Calculated properties

According to r2SCAN+rVV10, Pt2Pd3Si4 (No. 156) has a unit cell volume of 143.6 Å³, a number of atoms in the cell of 9 and a volume per atom of 15.96 Å³. According to r2SCAN meta-GGA, Pd3PtCu6 (No. 11) has a cell volume V (20 atoms) of 259.0 Å³. At the r2SCAN+U+rVV10 level, SnV2O5 (C2/c) shows a unit cell volume of 344.3 Å³, a number of atoms in the cell of 32 and a volume per atom of 10.76 Å³. At the PET-MAD-S 1.6 (machine-learned potential) level, Ta5VC6 (No. 12) shows a cell volume V (24 atoms) of 258.7 Å³ and a volume per atom of 10.78 Å³. According to DFT (PBEsol), LiCdPS4 (No. 82) has a cell volume (Z = 2) of 320.6 Å³. At the r2SCAN meta-GGA level, Ti3Zn2Cd (No. 65) (remark: doubtful) shows a cell volume of 197.6 Å³ and a number of formula units Z of 2. According to r2SCAN meta-GGA, YCd2SbO6 (No. 146) has a cell volume V (hexagonal axes, Z = 3) of 395.1 Å³. At the DFT (PBEsol) level, V5CoSi2 (P-4m2) shows a unit cell volume of 96.70 Å³ and a number of formula units Z of 1.